Within r2SCAN, SrBr2 in P63/mmc is found to have a unit cell volume of 181.1 Å³ and a number of atoms in the cell of 6.

Within PBEsol, MgZnTe2 in P3m1 is found to have a unit cell volume of 122.4 Å³ and a number of atoms in the cell of 4.

Y5Ru2Bi in I4/mcm was studied in r2SCAN+rVV10, where its unit cell volume (32 atoms) equals 812.8 Å³ and its volume per atom equals 25.40 Å³.

Within r2SCAN+D4, PClF2 in P21/c is found to have a unit cell volume (Z = 4) of 319.8 Å³.

Zr2V2GeSi in P4mm was studied in r2SCAN, where its unit cell volume equals 99.46 Å³ and its number of formula units Z equals 1.

La3SnN in Pm-3m was studied in r2SCAN, where its unit cell volume equals 133.5 Å³ and its number of atoms in the cell equals 5.

Within PBEsol, ZrHf2C3 in P-3m1 is found to have a unit cell volume (Z = 1) of 74.30 Å³.

Within r2SCAN+D3(BJ)-ATM, Ba4Zr3TiO12 in Im-3m is found to have a unit cell volume of 569.4 Å³, a number of formula units Z of 2 and a volume per atom of 14.24 Å³.

Within PBEsol, Mn2NiPd in P4/mmm is found to have a unit cell volume of 52.80 Å³ and a number of formula units Z of 1.

Within BEEF-vdW, Y4Zr2CN5 in C2/m is found to have a unit cell volume (Z = 2) of 337.3 Å³.

Within r2SCAN+D3(BJ)+SOC, HfSSe in P3m1 is found to have a unit cell volume of 284.8 Å³ and a number of atoms in the cell of 12.

Within r2SCAN+rVV10, CuTi2SbO6 in P31m is found to have a unit cell volume (10 atoms) of 139.8 Å³.